Q: What does DFT-r2SCAN give for Pr(SO4)Cl in P21/c?
A: The Pr RMS displacement per axis at 298 K is 0.085 Å, the S RMS displacement per axis at 298 K is 0.079 Å, the Cl RMS displacement per axis at 298 K is 0.100 Å and the O RMS displacement per axis at 298 K is 0.113 Å.